First-principles data

HSE06 gives CaKNaS₄Si (P2₁2₁2, orthorhombic) a ΔHf of -1.45 eV/atom.

r2SCAN+rVV10 shifted to the HSE06 gap gives KMgAlCl6 (P-31c) an absorption threshold for vertical transitions at α = 1 μm⁻¹ of 6.76 eV, a calculated E_onset − Eg of 0.11 eV, an absorption threshold for vertical transitions at α = 10 μm⁻¹ of 7.16 eV, a direct absorption coefficient at 589 nm of 0.00 per μm and a limiting efficiency of a 0.5-micrometre-thick solar cell based on the direct absorption spectrum of 0.0 %.

r²SCAN gives AlGaPt₄Sc₂ (Amm2, orthorhombic) a real dielectric function ε1(633 nm) of 2.6 and a dielectric loss factor ε″ at 633 nm wavelength of 18.

r2SCAN+D3(BJ) predicts that C2N4O4S3 (C2/c) has a ΔHf of 0.17 eV/atom.

HISS predicts that Pt3Ni4Cu (I4/mmm) (at 15 GPa) has a calculated energy gap of 0.00 eV.

r2SCAN + spin-orbit coupling gives electrons in the conduction band of O₅Se₂Ti₂Y₂ (I4/mmm, tetragonal) (remark: The undoped crystal's own electrons and holes change the coefficient by 10 μV/K or more up to 10¹⁹ per cm³ at 600 K and up to 10²⁰ at 900 K, and the second set's often at heavier doping and lower temperature too. Those values hang on the gap, and on giving electrons and holes the same relaxation time. r2SCAN usually makes a gap too narrow. HSE06 gives these bands a gap of 1.13 eV) a maximum S²σ/τ at room temperature of 9.2 ×10¹⁰ W/(m K² s), a maximum S²σ/τ at 600 K of 18 ×10¹⁰ W/(m K² s) and a maximum S²σ/τ at 900 K of 25 ×10¹⁰ W/(m K² s).

a learned potential predicts that Si₂₆.₈Mg₁₂.₆O₄₉.₇N₁₀.₉ glass has a density of 2.611 g/cm³, an atomic number density of 78.372 atoms/nm³ and a mean cationic coordination number of 4.231.

r²SCAN gives Cu₈InMg₃ (P3m1, trigonal) a real dielectric function ε1(633 nm) of -14 and a dielectric loss factor ε″ at 633 nm wavelength of 12.